Simulation summary

When intermetallic ZnInGa (F4̄3m, No. 216) is calculated with r2SCAN, the unit cell volume is 248.5 Å³ and the number of atoms in the cell is 12. We ran r2SCAN on Cu₅Zn₂Sc₂S₈ (copper zinc scandium sulfide) (Pm, No. 6) and found that its unit cell volume (Z = 1) is 304.3 Å³.